{"compound": "MnBrCl2", "space_group": "C2/m", "method": "r2SCAN+U+rVV10", "effective hole mass for density of states calculations [m₀]": 10, "effective density of states at the valence band edge at 300 K [per cm³]": 8.2e+20, "splitting between the top valence band and the next same-spin band [eV]": 0.16}
{"compound": "PtSeO3", "space_group": "P21/m", "method": "r2SCAN+rVV10", "effective hole mass for density of states calculations [m₀]": 2.1, "effective density of states at the valence band edge at 300 K [per cm³]": 7.6e+19, "ΔE(VB1–VB2) [eV]": 0.24}
{"compound": "Co5(TeO3)4Cl2", "space_group": "C2/c", "method": "r2SCAN+U+rVV10", "effective hole mass for density of states calculations [m₀]": 9.9, "effective density of states at the valence band edge at 300 K [per cm³]": 7.8e+20, "splitting between the top valence band and the next same-spin band [eV]": 0.00}
{"compound": "AgBi2F12", "space_group": "P-1", "method": "r2SCAN+rVV10", "effective hole mass for density of states calculations [m₀]": 11, "effective density of states at the valence band edge at 300 K [per cm³]": 8.7e+20, "splitting between the top valence band and the next same-spin band [eV]": 0.19}
{"compound": "Ba(O2)F3", "space_group": "P-1", "method": "r2SCAN+rVV10", "effective hole mass for density of states calculations [m₀]": 16, "effective density of states at the valence band edge at 300 K [per cm³]": 1.6e+21, "splitting between the top valence band and the next same-spin band [eV]": 0.00}
{"compound": "LiBrCl4", "space_group": "P-1", "method": "r2SCAN+rVV10", "effective hole mass for density of states calculations [m₀]": 10, "effective density of states at the valence band edge at 300 K [per cm³]": 8.4e+20, "ΔE(VB1–VB2) [eV]": 0.01}
{"compound": "C12H10N2O4SZn", "space_group": "C2/c", "method": "r2SCAN+rVV10", "effective hole mass for density of states calculations [m₀]": 6.0, "effective density of states at the valence band edge at 300 K [per cm³]": 3.7e+20, "ΔE(VB1–VB2) [eV]": 0.00}
{"compound": "Rb6CrF12", "space_group": "P-1", "method": "r²SCAN", "effective hole mass for density of states calculations [m₀]": 23, "effective density of states at the valence band edge at 300 K [per cm³]": 2.8e+21}
{"compound": "ZnF2", "space_group": "Cmce", "method": "r2SCAN+rVV10", "effective hole mass for density of states calculations [m₀]": 6.6, "effective density of states at the valence band edge at 300 K [per cm³]": 4.2e+20, "ΔE(VB1–VB2) [eV]": 0.00}
{"compound": "C17H14CuN5S", "space_group": "P-1", "method": "r2SCAN+rVV10", "effective hole mass for density of states calculations [m₀]": 10, "effective density of states at the valence band edge at 300 K [per cm³]": 8.2e+20, "ΔE(VB1–VB2) [eV]": 0.16}